According to r²SCAN+rVV10, CsBiCl₁₄ (P1) has a ΔH_f of -0.69 eV per atom.
According to HSE06, Sr2CrNbO6 (C2/m) (at 4 GPa) (remark: not the ground state) has a lowest zone-center optical phonon frequency (negative if imaginary) of 36.96 cm-1.
According to r2SCAN, LiTlSiF₆ (P312) has a ΔH_f of -3.11 eV per atom.
At the r2SCAN level, Sr6In5Al (Cmmm) shows a width of the hyperbolic region of 0.00 eV and a mean imaginary dielectric constant ε₂ due to interband transitions at wavelengths of 800 to 2500 nm of 15.
According to RPA+ on HSE06's orbitals, Sb interstitial migration in zirconia (monoclinic, charge state -1) (remark: r2SCAN's value in the smaller cell, where this and the later corrections are taken, differs from the larger cell's by 0.21 eV; this method missed its lab check) has a diffusion barrier in the (1 0 0) plane of 1.74 eV.
According to HSE06, Cu₂CdSiS₂Te₂ (C2) has a calculated minimum direct band gap of 1.663 eV.
At the r2SCAN level, a (101̄1)-oriented surface of Rh₄Cu (R3̄m) (film thickness 9.2 Å) shows a vacuum work function of 4.77 eV.
According to r²SCAN+rVV10, Fm-3m Rh2P(110) on Pnma Bi2S3(100) has a d_min (film–substrate) of 2.38 angstrom and a dipole potential step across the interface of 0.29 eV.
At the HSE06 level, K₂HgGeTe₄ (I4̄2m) (temperature: 300) shows a lattice thermal conductivity along the most conductive direction at 300 K from the Boltzmann transport equation with HSE06 of 1.04 W/m-K, a directionally averaged lattice thermal conductivity κ_L of the isotopically pure crystal at 300 K from the HSE06 phonon BTE of 0.58 W/m-K, a relative contribution of four-phonon processes to the scattering of heat-carrying modes at 300 K, from the Boltzmann transport equation with HSE06 of 18.2 %, a thermal-conductivity-weighted median phonon mean free path at 300 K from HSE06 BTE calculations of 10.0 nm, an a-axis lattice thermal conductivity at 300 K (BTE, HSE06) of 0.35 W/m-K and a lattice thermal conductivity κ_b at 300 K from HSE06 BTE calculations of 0.35 W/m-K.
At the r2SCAN level, La₂PdAu₃In₄ (P4̄m2) shows an imaginary part of the interband dielectric function at 0.5 eV of 69, an imaginary part of the interband dielectric function at 0.75 eV of 33, an imaginary part of the interband dielectric function at 1 eV of 27, an imaginary part of the interband dielectric function at 1.25 eV of 20, an imaginary part of the interband dielectric function at 1.5 eV of 20 and an imaginary part of the interband dielectric function at 2 eV of 13.
According to r2SCAN, Sr₂PtCd₃Ga₄ (P4̄m2) has a N(E) within ~0.2 eV of E_F of 0.418 states/eV per atom.
According to MACE-MPA-0 (machine-learned potential), LaYGaAl (Amm2) has a ΔH_f of -0.51 eV per atom.
According to r²SCAN+rVV10, CaZnSbH (P4/nmm) has a K_0 of 48 GPa.
At the r²SCAN+U level, CuCoF₆ (P1̄) shows a second-order elastic constant C45 of -3.6 GPa, a second-order elastic constant C46 of -0.1 GPa and a second-order elastic constant C56 of -27.7 GPa.
According to r2SCAN, Sc₂HfZrAs₄ (P2/m) has an average Bader volume of Sc of 11.0 Å3, an average Bader volume of Hf of 14.2 Å3, an average Bader volume of Zr of 14.4 Å3 and an average Bader volume of As of 27.7 Å3.
At the r²SCAN+rVV10 level, SnNbF₇ (P2₁/m) shows a ΔH_f of -3.09 eV per atom.